Q: What does PBE give for ZrCuSn [F-43m] (wavelength: 633, thickness: 10)?
A: The b* color value (+ yellow, − blue) is -5, the C* value in CIELAB colour space is 6, the fraction of incident solar radiation absorbed by a flat surface is 53 %, the luminous transmittance T_lum at a film thickness of 10 nm is 24 % and the width of the photon-energy interval showing hyperbolic behaviour is 0.00 eV.

Task: estimate the r2SCAN result for MnCo2PtN [P4/mmm, no. 123].
Answer: volume per atom 11.4 Å³ per atom

Q: What does PBEsol+DMFT at 600 K, paramagnetic give for double perovskite Sr2FeWO6?
A: The largest equal-time local moment ⟨m_z²⟩^(1/2) from dynamical mean-field theory (DMFT) is 3.86 μB, the largest long-lived local moment of the paramagnet along a single axis from dynamical mean-field theory is 3.8 μB and the paramagnetic DFT+DMFT gap is 1.3 eV.

Task: estimate the r2SCAN+rVV10 result for ordered BiI2.5Cl0.5 [Cm, no. 8].
Answer: density 5.40 g/cm3, energy relative to competing phases 14 meV atom⁻¹ and cohesive energy 2.33 eV/atom

Q: What does r2SCAN give for NaYPt2As2 [P63/mmc, no. 194] (no spin)?
A: The density is 8.58 g/cm3, the cohesive energy is 4.66 eV/atom and the Fermi-level density of states is 0.49 per eV per atom.

Task: estimate the r2SCAN result for RbMo3Se3 [P63/m, no. 176].
Answer: volume per atom 24.7 Å³ per atom

Task: estimate the PBEsol result for strontiofluorite (SrF2) (-2.4% biaxial strain in the (001) plane, other dimensions held).
Answer: lowest q = 0 optical phonon frequency ν_opt (minus sign if imaginary) 243.8 cm-1

Q: What does a test of r2SCAN's magnetic order (no splitting calculated) give for AgCrSe2 [P63mc, no. 186]?
A: The average altermagnetic splitting ⟨ΔE⟩ from HSE06 is 0.000 eV.